First-principles data

- orthorhombic BeMnTi (Imma): r2SCAN unit cell volume 150.8 Å³, number of formula units Z 4, volume per atom 12.57 Å³
- monoclinic ScBi$_3$S$_3$Te$_3$ (Pm): rVV10 unit cell volume 301.5 Å³, number of formula units Z 1
- tetragonal ordered Ba$_{0.5}$Sr$_{0.5}$Mo$_{0.5}$W$_{0.5}$O$_4$ (I-4m2): r2SCAN conventional cell volume (24 atoms) 433.0 Å³
- rhombohedral Al$_2$In$_3$NAs$_4$ (R3m): r2SCAN cell volume V (hexagonal axes) 700.1 Å³, number of atoms in the cell 30
- tetragonal MgHF (I4$_1$md): HSE06 cell volume V (Z = 8) 254.8 Å³
- monoclinic UCr$_2$K$_2$S$_6$ (C2/m): r2SCAN cell volume V 527.1 Å³, number of atoms in the cell 22
- monoclinic ordered Cs$_{0.5}$K$_{0.5}$ClO$_4$ (P2$_1$/m): r2SCAN unit-cell volume (24 atoms) 419.8 Å³
- rhombohedral NiCl$_2$O$_8$ (R-3): r2SCAN+rVV10 conventional cell volume (hexagonal axes) 405.9 Å³, number of formula units Z 3, volume per atom 12.30 Å³